Computed values

NaI2 (C2/c) by r2SCAN+rVV10 → ratio of absorption cross-section to particle volume for a small sphere suspended in water at wavelengths of 400 to 700 nm 43 μm²/μm³, ratio of absorption cross-section to particle volume for a small sphere suspended in water at wavelengths of 700 to 1350 nm 8.7 μm²/μm³
Ta3Rh5 (Cmmm) by r²SCAN → ratio of absorption cross-section to particle volume for a small sphere suspended in water at wavelengths of 400 to 700 nm 8.9 μm²/μm³, ratio of absorption cross-section to particle volume for a small sphere suspended in water at wavelengths of 700 to 1350 nm 4.0 μm²/μm³
Sr2Ag3InSb4 (P-4m2) by r2SCAN+rVV10 → ratio of absorption cross-section to particle volume for a small sphere suspended in water at wavelengths of 400 to 700 nm 14 μm²/μm³, ratio of absorption cross-section to particle volume for a small sphere suspended in water at wavelengths of 700 to 1350 nm 8.2 μm²/μm³
HfZrPt4Zn2 (P4/mmm) by r²SCAN → ratio of absorption cross-section to particle volume for a small sphere suspended in water at wavelengths of 400 to 700 nm 11 μm²/μm³, ratio of absorption cross-section to particle volume for a small sphere suspended in water at wavelengths of 700 to 1350 nm 4.0 μm²/μm³
ScNi4Ir (F-43m) by r²SCAN → ratio of absorption cross-section to particle volume for a small sphere suspended in water at wavelengths of 400 to 700 nm 13 μm²/μm³, ratio of absorption cross-section to particle volume for a small sphere suspended in water at wavelengths of 700 to 1350 nm 3.4 μm²/μm³
La2Ag5Zn5 (Pmmm) by r²SCAN → ratio of absorption cross-section to particle volume for a small sphere suspended in water at wavelengths of 400 to 700 nm 28 μm²/μm³, ratio of absorption cross-section to particle volume for a small sphere suspended in water at wavelengths of 700 to 1350 nm 4.6 μm²/μm³
ScPt2Si2 (C2/m) by r²SCAN → ratio of absorption cross-section to particle volume for a small sphere suspended in water at wavelengths of 400 to 700 nm 17 μm²/μm³, ratio of absorption cross-section to particle volume for a small sphere suspended in water at wavelengths of 700 to 1350 nm 5.8 μm²/μm³
Ni5SbTe2 (I4/mmm) by r2SCAN+rVV10 → ratio of absorption cross-section to particle volume for a small sphere suspended in water at wavelengths of 400 to 700 nm 26 μm²/μm³, ratio of absorption cross-section to particle volume for a small sphere suspended in water at wavelengths of 700 to 1350 nm 4.8 μm²/μm³
Hf2BC (Cmcm) by r²SCAN → ratio of absorption cross-section to particle volume for a small sphere suspended in water at wavelengths of 400 to 700 nm 13 μm²/μm³, ratio of absorption cross-section to particle volume for a small sphere suspended in water at wavelengths of 700 to 1350 nm 7.0 μm²/μm³
La2CF (R3m) by r²SCAN → ratio of absorption cross-section to particle volume for a small sphere suspended in water at wavelengths of 400 to 700 nm 12 μm²/μm³, ratio of absorption cross-section to particle volume for a small sphere suspended in water at wavelengths of 700 to 1350 nm 11 μm²/μm³
Ca2ScPd4Ga3 (P-4m2) by r²SCAN → ratio of absorption cross-section to particle volume for a small sphere suspended in water at wavelengths of 400 to 700 nm 27 μm²/μm³, ratio of absorption cross-section to particle volume for a small sphere suspended in water at wavelengths of 700 to 1350 nm 5.4 μm²/μm³
LaPdSi2 (Cmcm) by r²SCAN → ratio of absorption cross-section to particle volume for a small sphere suspended in water at wavelengths of 400 to 700 nm 18 μm²/μm³, ratio of absorption cross-section to particle volume for a small sphere suspended in water at wavelengths of 700 to 1350 nm 6.5 μm²/μm³
PdCuIn4 (P4/mmm) by r²SCAN → ratio of absorption cross-section to particle volume for a small sphere suspended in water at wavelengths of 400 to 700 nm 11 μm²/μm³, ratio of absorption cross-section to particle volume for a small sphere suspended in water at wavelengths of 700 to 1350 nm 3.3 μm²/μm³
CsCd4Sb3 (P4/mmm) by r2SCAN+rVV10 → ratio of absorption cross-section to particle volume for a small sphere suspended in water at wavelengths of 400 to 700 nm 8.2 μm²/μm³, ratio of absorption cross-section to particle volume for a small sphere suspended in water at wavelengths of 700 to 1350 nm 0.84 μm²/μm³
SrMgIn2Al (I-4m2) by r²SCAN → ratio of absorption cross-section to particle volume for a small sphere suspended in water at wavelengths of 400 to 700 nm 12 μm²/μm³, ratio of absorption cross-section to particle volume for a small sphere suspended in water at wavelengths of 700 to 1350 nm 5.2 μm²/μm³
Ti2Nb5Rh (Pbam) by r²SCAN → ratio of absorption cross-section to particle volume for a small sphere suspended in water at wavelengths of 400 to 700 nm 13 μm²/μm³, ratio of absorption cross-section to particle volume for a small sphere suspended in water at wavelengths of 700 to 1350 nm 3.4 μm²/μm³